Calculated properties

## Mg2GeS4 [Pnma], Fe at the Mg position (Fe_{Mg}), position 4a, x/a = 0, y/b = 0, z/c = 0
r²SCAN with HSE06 band edges results
luminescence band width at room temperature for capture of an electron by the defect with charge +1: 0.32 eV